First-principles data

With r2SCAN meta-GGA, we obtain for cubic trivanadium silicide (100) (V2Si termination above V and, on the other side, V termination above V2Si) a mean specific surface energy of 2.51 J/m^2 and a half the trace of the mean surface stress tensor (tensile positive) of 2.6 N/m. Calculations on NiSb3 (211) [#204] (Sb termination above half a layer of Sb and Ni2Sb2 and, on the other side, half a layer of Sb termination above Ni2Sb4, Sb, 2 Sb and Ni2Sb2) with r2SCAN meta-GGA yield a mean specific surface energy of 0.69 J/m^2 and a half the trace of the mean surface stress tensor (tensile positive) of 0.9 N/m.